At the r²SCAN+D3(BJ)-ATM level, ordered Mg2TeI1.5Br0.5 in Cm shows an energy of formation of -1.3 eV per atom.
At the MS2 level, Sn6Se5Te in P-3m1 shows an energy of formation of -0.4 eV per atom.
At the DFT-r2SCAN level, LaPdCuZn in R3m shows an energy of formation of -0.5 eV per atom.
At the SCAN level, Hf6ZnBi2 in P-62m (remark: doubtful: it includes the strain energy of another functional's geometry) shows an energy of formation of -0.2 eV per atom.
According to DFT-r2SCAN, TaVS5 in P-1 (remark: doubtful: it includes the strain energy of another functional's geometry) has an energy of formation of -0.8 eV per atom.
At the DFT-r2SCAN level, Cu3V2O9(O2) in C2/m shows an energy of formation of -1.3 eV per atom.
According to DFT-r2SCAN, Gd4Au2O9 in Pbcn has an energy of formation of -2.6 eV per atom.
At the MACE-MPA-0 (machine-learned potential) level, ZrMoN in P4/nmm shows an energy of formation of -1.1 eV per atom.